DFT results

Compound  Space group  Method  Elastic constant (C44) [GPa]  Elastic constant (C55) [GPa]  Elastic constant (C66) [GPa]
La2Pd8As  #38  DFT (r2SCAN)  33.8  44.3  30.0